Calculated properties

We ran r2SCAN+rVV10 on Al$_2$S$_2$Se$_2$Sr (No. 66) and found that its electron effective mass m$_n$* (density of states) is 0.99 m_e, its N$_C$ (300 K) is 2.5e+19 per cm³, its CB1–CB2 separation is 0.09 eV, its effective mass of a hole (m*$_h$) is 0.87 m_e, its valence-band density-of-states effective mass is 1.9 m_e and its valence band effective density of states N$_v$ at 300 K is 6.5e+19 per cm³.

We ran r2SCAN+U on CeCoF6 (R-3m) and found that its electron effective mass m$_n$* (density of states) is 48 m_e, its N$_C$ (300 K) is 8.4e+21 per cm³, its energy separation to the next conduction band of the same spin is 0.03 eV, its effective mass of a hole (m*$_h$) is 42 m_e, its valence-band density-of-states effective mass is 20 m_e and its valence band effective density of states N$_v$ at 300 K is 2.2e+21 per cm³.

When F$_4$MgSn (No. 36) is calculated with r²SCAN, the electron effective mass m$_n$* (density of states) is 1.3 m_e, the N$_C$ (300 K) is 3.6e+19 per cm³, the CB1–CB2 separation is 0.00 eV, the effective mass of a hole (m*$_h$) is 4.9 m_e, the valence-band density-of-states effective mass is 14 m_e and the valence band effective density of states N$_v$ at 300 K is 1.3e+21 per cm³.

We ran r2SCAN+rVV10 on RbCdBr3 (Pnma) and found that its electron effective mass m$_n$* (density of states) is 0.35 m_e, its N$_C$ (300 K) is 5.2e+18 per cm³, its CB1–CB2 separation is 0.48 eV, its effective mass of a hole (m*$_h$) is 2.5 m_e, its valence-band density-of-states effective mass is 6.0 m_e and its valence band effective density of states N$_v$ at 300 K is 3.7e+20 per cm³.

When AgBr$_6$Fr$_2$Pu (No. 225) is calculated with r2SCAN+rVV10, the electron effective mass m$_n$* (density of states) is 8.1 m_e, the N$_C$ (300 K) is 5.8e+20 per cm³, the energy separation to the next conduction band of the same spin is 0.00 eV, the ΔE from CBM to opposite-spin CBM is 1.64 eV, the valence-band density-of-states effective mass is 22 m_e and the valence band effective density of states N$_v$ at 300 K is 2.6e+21 per cm³.

We ran r²SCAN on CrO$_6$PuRb (No. 4) and found that its electron effective mass m$_n$* (density of states) is 6.6 m_e, its N$_C$ (300 K) is 4.2e+20 per cm³, its energy separation to the next conduction band of the same spin is 0.00 eV, its ΔE from CBM to opposite-spin CBM is 0.02 eV, its valence-band density-of-states effective mass is 28 m_e and its valence band effective density of states N$_v$ at 300 K is 3.7e+21 per cm³.

When TlSr2MnO5 (P4/mmm) is calculated with r2SCAN+U, the electron effective mass m$_n$* (density of states) is 1.0 m_e, the N$_C$ (300 K) is 2.6e+19 per cm³, the energy separation to the next conduction band of the same spin is 0.05 eV, the effective mass of a hole (m*$_h$) is 2.5 m_e, the valence-band density-of-states effective mass is 7.4 m_e and the valence band effective density of states N$_v$ at 300 K is 5e+20 per cm³.

We ran r²SCAN on F$_2$LaS$_2$Y (No. 99) and found that its electron effective mass m$_n$* (density of states) is 0.51 m_e, its N$_C$ (300 K) is 9.1e+18 per cm³, its CB1–CB2 separation is 1.41 eV, its effective mass of a hole (m*$_h$) is 1.4 m_e, its valence-band density-of-states effective mass is 3.3 m_e and its valence band effective density of states N$_v$ at 300 K is 1.5e+20 per cm³.

When AgGe$_2$S$_{14}$Y$_6$ (No. 1) is calculated with r²SCAN, the electron effective mass m$_n$* (density of states) is 9.4 m_e, the N$_C$ (300 K) is 7.2e+20 per cm³, the energy separation to the next conduction band of the same spin is 1.89 eV, the effective mass of a hole (m*$_h$) is 4.3 m_e, the valence-band density-of-states effective mass is 5.7 m_e and the valence band effective density of states N$_v$ at 300 K is 3.4e+20 per cm³.

When BiCu$_2$F$_8$Na (No. 97) is calculated with r²SCAN, the electron effective mass m$_n$* (density of states) is 19 m_e, the N$_C$ (300 K) is 2.1e+21 per cm³, the energy separation to the next conduction band of the same spin is 0.00 eV, the effective mass of a hole (m*$_h$) is 42 m_e, the valence-band density-of-states effective mass is 18 m_e and the valence band effective density of states N$_v$ at 300 K is 2e+21 per cm³.

When O$_{26}$S$_4$Te$_4$Tm$_4$ (No. 2) is calculated with r²SCAN, the electron effective mass m$_n$* (density of states) is 3.3 m_e, the N$_C$ (300 K) is 1.5e+20 per cm³, the CB1–CB2 separation is 0.57 eV, the effective mass of a hole (m*$_h$) is 7.2 m_e, the valence-band density-of-states effective mass is 6.7 m_e and the valence band effective density of states N$_v$ at 300 K is 4.3e+20 per cm³.

When Hg$_2$Li$_2$O$_6$Te (No. 12) is calculated with r²SCAN, the electron effective mass m$_n$* (density of states) is 0.70 m_e, the N$_C$ (300 K) is 1.5e+19 per cm³, the CB1–CB2 separation is 2.88 eV, the effective mass of a hole (m*$_h$) is 3.1 m_e, the valence-band density-of-states effective mass is 6.8 m_e and the valence band effective density of states N$_v$ at 300 K is 4.5e+20 per cm³.

When C$_{30}$H$_{30}$ClNO$_6$S (No. 1) is calculated with r2SCAN+rVV10, the electron effective mass m$_n$* (density of states) is 12 m_e, the N$_C$ (300 K) is 1e+21 per cm³, the CB1–CB2 separation is 0.30 eV, the valence-band density-of-states effective mass is 18 m_e, the valence band effective density of states N$_v$ at 300 K is 2e+21 per cm³ and the energy spacing of the two uppermost valence bands is 0.92 eV.

When SrLa2H8 (Immm) is calculated with r²SCAN, the electron effective mass m$_n$* (density of states) is 1.8 m_e, the N$_C$ (300 K) is 6.1e+19 per cm³, the CB1–CB2 separation is 1.24 eV, the effective mass of a hole (m*$_h$) is 0.48 m_e, the valence-band density-of-states effective mass is 0.84 m_e and the valence band effective density of states N$_v$ at 300 K is 1.9e+19 per cm³.

When Br$_6$GaTl$_2$Y (No. 146) is calculated with r2SCAN+rVV10, the electron effective mass m$_n$* (density of states) is 1.9 m_e, the N$_C$ (300 K) is 6.4e+19 per cm³, the CB1–CB2 separation is 0.42 eV, the effective mass of a hole (m*$_h$) is 1.1 m_e, the valence-band density-of-states effective mass is 1.3 m_e and the valence band effective density of states N$_v$ at 300 K is 3.8e+19 per cm³.

We ran r²SCAN on InNpO4 (Cmmm) and found that its electron effective mass m$_n$* (density of states) is 3.3 m_e, its N$_C$ (300 K) is 1.5e+20 per cm³, its energy separation to the next conduction band of the same spin is 0.21 eV, its effective mass of a hole (m*$_h$) is 14 m_e, its valence-band density-of-states effective mass is 21 m_e and its valence band effective density of states N$_v$ at 300 K is 2.3e+21 per cm³.

When AgI$_2$Li (No. 156) is calculated with r2SCAN+rVV10, the electron effective mass m$_n$* (density of states) is 0.26 m_e, the N$_C$ (300 K) is 3.4e+18 per cm³, the CB1–CB2 separation is 1.89 eV, the effective mass of a hole (m*$_h$) is 1.2 m_e, the valence-band density-of-states effective mass is 2.4 m_e and the valence band effective density of states N$_v$ at 300 K is 9.1e+19 per cm³.

We ran r²SCAN on Li2NH (Pnma) and found that its electron effective mass m$_n$* (density of states) is 0.57 m_e, its N$_C$ (300 K) is 1.1e+19 per cm³, its CB1–CB2 separation is 1.58 eV, its effective mass of a hole (m*$_h$) is 1.7 m_e, its valence-band density-of-states effective mass is 4.0 m_e and its valence band effective density of states N$_v$ at 300 K is 2e+20 per cm³.

When Rb4Cd2PbGe (Amm2) is calculated with r²SCAN, the electron effective mass m$_n$* (density of states) is 0.59 m_e, the N$_C$ (300 K) is 1.1e+19 per cm³, the CB1–CB2 separation is 0.16 eV, the effective mass of a hole (m*$_h$) is 1.3 m_e, the valence-band density-of-states effective mass is 1.5 m_e and the valence band effective density of states N$_v$ at 300 K is 4.4e+19 per cm³.

When CsAl(NH2)4 (P4/n) is calculated with r2SCAN+rVV10, the electron effective mass m$_n$* (density of states) is 0.41 m_e, the N$_C$ (300 K) is 6.5e+18 per cm³, the CB1–CB2 separation is 0.97 eV, the effective mass of a hole (m*$_h$) is 6.8 m_e, the valence-band density-of-states effective mass is 11 m_e and the valence band effective density of states N$_v$ at 300 K is 9.4e+20 per cm³.

We ran r²SCAN on Am$_2$(CO$_3$)$_2$(C$_2$O$_4$)·2H$_2$O (No. 38) and found that its electron effective mass m$_n$* (density of states) is 7.3 m_e, its N$_C$ (300 K) is 4.9e+20 per cm³, its energy separation to the next conduction band of the same spin is 0.00 eV, its ΔE from CBM to opposite-spin CBM is 1.73 eV, its effective mass of a hole (m*$_h$) is 15 m_e and its valence-band density-of-states effective mass is 6.2 m_e.

When La$_2$MgO$_6$Ru (No. 148) is calculated with r²SCAN, the electron effective mass m$_n$* (density of states) is 5.8 m_e, the N$_C$ (300 K) is 3.5e+20 per cm³, the energy separation to the next conduction band of the same spin is 0.00 eV, the ΔE from CBM to opposite-spin CBM is 2.02 eV, the effective mass of a hole (m*$_h$) is 4.5 m_e and the valence-band density-of-states effective mass is 7.5 m_e.

We ran r2SCAN+rVV10 on C$_2$H$_6$Br$_2$S (No. 14) and found that its electron effective mass m$_n$* (density of states) is 10 m_e, its N$_C$ (300 K) is 8.3e+20 per cm³, its CB1–CB2 separation is 0.00 eV, its effective mass of a hole (m*$_h$) is 4.7 m_e, its valence-band density-of-states effective mass is 8.0 m_e and its valence band effective density of states N$_v$ at 300 K is 5.7e+20 per cm³.

When AsInSeZn (No. 160) is calculated with r2SCAN+rVV10, the electron effective mass m$_n$* (density of states) is 0.070 m_e, the N$_C$ (300 K) is 4.6e+17 per cm³, the CB1–CB2 separation is 1.20 eV, the effective mass of a hole (m*$_h$) is 0.42 m_e, the valence-band density-of-states effective mass is 1.0 m_e and the valence band effective density of states N$_v$ at 300 K is 2.6e+19 per cm³.

We ran r2SCAN+U+rVV10 on Cl$_6$MnRbSb (No. 149) and found that its electron effective mass m$_n$* (density of states) is 3.2 m_e, its N$_C$ (300 K) is 1.4e+20 per cm³, its energy separation to the next conduction band of the same spin is 0.02 eV, its effective mass of a hole (m*$_h$) is 31 m_e, its valence-band density-of-states effective mass is 19 m_e and its valence band effective density of states N$_v$ at 300 K is 2e+21 per cm³.

When Cs2KCeCl6 (Fm-3m) is calculated with r2SCAN+U, the electron effective mass m$_n$* (density of states) is 25 m_e, the N$_C$ (300 K) is 3.1e+21 per cm³, the energy separation to the next conduction band of the same spin is 0.00 eV, the ΔE from CBM to opposite-spin CBM is 0.83 eV, the valence-band density-of-states effective mass is 22 m_e and the valence band effective density of states N$_v$ at 300 K is 2.6e+21 per cm³.

We ran r2SCAN+U on V3OF5 (C2/m) and found that its electron effective mass m$_n$* (density of states) is 6.5 m_e, its N$_C$ (300 K) is 4.2e+20 per cm³, its energy separation to the next conduction band of the same spin is 0.94 eV, its valence-band density-of-states effective mass is 24 m_e, its valence band effective density of states N$_v$ at 300 K is 3e+21 per cm³ and its separation of the two highest valence bands in the VBM spin channel is 0.09 eV.

We ran r2SCAN+rVV10 on AgSbSe$_2$ (silver antimony selenide) (No. 15) and found that its electron effective mass m$_n$* (density of states) is 0.69 m_e, its N$_C$ (300 K) is 1.4e+19 per cm³, its CB1–CB2 separation is 0.33 eV, its effective mass of a hole (m*$_h$) is 0.33 m_e, its valence-band density-of-states effective mass is 1.1 m_e and its valence band effective density of states N$_v$ at 300 K is 2.9e+19 per cm³.

We ran r²SCAN on O$_5$Sr$_2$W (No. 62) and found that its electron effective mass m$_n$* (density of states) is 4.9 m_e, its N$_C$ (300 K) is 2.7e+20 per cm³, its CB1–CB2 separation is 0.00 eV, its effective mass of a hole (m*$_h$) is 4.1 m_e, its valence-band density-of-states effective mass is 6.4 m_e and its valence band effective density of states N$_v$ at 300 K is 4e+20 per cm³.

When Cs$_2$Hg$_2$STe$_2$ (No. 12) is calculated with r2SCAN+rVV10, the electron effective mass m$_n$* (density of states) is 0.61 m_e, the N$_C$ (300 K) is 1.2e+19 per cm³, the CB1–CB2 separation is 1.45 eV, the effective mass of a hole (m*$_h$) is 0.67 m_e, the valence-band density-of-states effective mass is 1.0 m_e and the valence band effective density of states N$_v$ at 300 K is 2.6e+19 per cm³.

We ran r2SCAN+rVV10 on NbHBr6 (P-1) and found that its electron effective mass m$_n$* (density of states) is 3.2 m_e, its N$_C$ (300 K) is 1.4e+20 per cm³, its CB1–CB2 separation is 0.13 eV, its effective mass of a hole (m*$_h$) is 2.5 m_e, its valence-band density-of-states effective mass is 5.2 m_e and its valence band effective density of states N$_v$ at 300 K is 2.9e+20 per cm³.

We ran r²SCAN on Li$_4$O$_6$PbTi (No. 5) and found that its electron effective mass m$_n$* (density of states) is 1.7 m_e, its N$_C$ (300 K) is 5.5e+19 per cm³, its CB1–CB2 separation is 1.21 eV, its effective mass of a hole (m*$_h$) is 2.1 m_e, its valence-band density-of-states effective mass is 4.1 m_e and its valence band effective density of states N$_v$ at 300 K is 2.1e+20 per cm³.